First-principles data

[r²SCAN with HSE06 band edges] enargite-type Cu3PSe4, Cr_Cu defect, Wyckoff position 2a at (0, 0.15, 0), chemical potentials most favourable to the defect: formation energy with Fermi level at valence band top (charge +1) = 1.94 eV, formation energy with Fermi level at valence band top (charge 0) = 1.87 eV, formation energy with Fermi level at valence band top (charge -1) = 3.03 eV
[r²SCAN+rVV10] trigonal Pt2Se4Te (space group P3m1): density = 8.83 g/cm³, energy above competing phases = 26 meV/atom, cohesive energy = 4.01 eV/atom, states at Fermi level = 0.19 per eV per atom
[r²SCAN+U] monoclinic O8Se2Sm3Ti3 (space group P21/m) (remark: 4f levels left out): energy above hull = 0.0 meV/atom, density = 6.12 g/cm³, net moment without 4f moments = 0.00 μB per formula unit
[r²SCAN+rVV10 with HSE06 band edges] triclinic RbS2Sb (space group P-1), S_i defect, at the chemical potential limit most favorable to the defect (remark: further charges may be stable): formation energy with Fermi level in mid gap = 0.79 eV
[r2SCAN] orthorhombic Au7Ga5Y (space group Imm2): mean Bader charge (Y) = 1.86 e, mean Bader charge (Au) = -0.65 e, mean Bader charge (Ga) = 0.54 e
[r2SCAN] orthorhombic CoGeV (space group Pnma): bulk modulus = 163 GPa
[r2SCAN] orthorhombic Au2Ca6In (space group Immm): magnetisation = 0.004 T, spin polarisation at Fermi level = -5 %
[r²SCAN + spin-orbit coupling] triclinic F4SnZn (space group P-1), hole carriers: Seebeck coefficient at 900 K (doping 1e+18 per cm³) = 731 μV/K, Seebeck coefficient at 900 K (doping 1e+19 per cm³) = 532 μV/K, Seebeck coefficient at 900 K (doping 1e+20 per cm³) = 335 μV/K, Seebeck coefficient at 900 K (doping 1e+21 per cm³) = 143 μV/K
[r²SCAN+rVV10] amorphous Ge5Sb32Se63 (remark: a learned potential made the glass; this method failed its lab check; its conductivities tend to be low): Allen-Feldman thermal conductivity (600 K) = 0.168 W/(m K)
[PBEsol] Ca2ZrPbO6 (space group P21/c), on the lattice of Sr2ZrPbO6: median energy of the optical transitions = 6.377 eV
[r2SCAN] rhombohedral LuNaPo2 (space group R-3m), +1.6% strain applied along the [11-20] axis: lowest optical phonon at the zone centre (negative if imaginary) = 68.48 cm⁻¹, mean electronic relative permittivity = 7.700, long-wavelength refractive index (mean over directions) = 2.775
[SevenNet-l3i5 (machine-learned potential)] CdHg4SeTe4 (space group Imm2): bulk modulus = 35 GPa
[r²SCAN+U] rhombohedral Fe3O24P6V2W (space group R3): site moments (W) = -0.43 μB
[r²SCAN on a learned potential's paths] U3O8(OH)2 (space group P-1), H migration by the vacancy mechanism, charge: 1, path: the easiest that leads in all three directions: migration barrier in all three directions = 2.09 eV
[r²SCAN+U] monoclinic Co3F14Na5 (space group P21/c): magnetisation = 0.17 T; vs measured: Co3F14Na5 (phase not stated): saturation moment per atom = 0.141 μB (powder, extrapolated to 0 K)
[PBEsol] hexagonal Ag2CaGa3 (space group P6/mmm): resistivity times mean free path, ρλ (along c) = 12.39 10⁻¹⁶ Ω m²